Simulation summary

## TiAl (101) bonded to caesium chloride-structured RuSi (110)
r²SCAN+rVV10 results
metal–substrate distance: 2.24 angstrom